compound & space group & theory & result \\
\hline
c-Zr3N4 & I-43d & LDA & volume of the unit cell (Z = 4) 292.4 Å³ \\
intermetallic Fe₄Pt₃Ga & I4/mmm, no. 139 & r2SCAN & unit cell volume 219.5 Å³; number of formula units Z 2; volume per atom 13.72 Å³ \\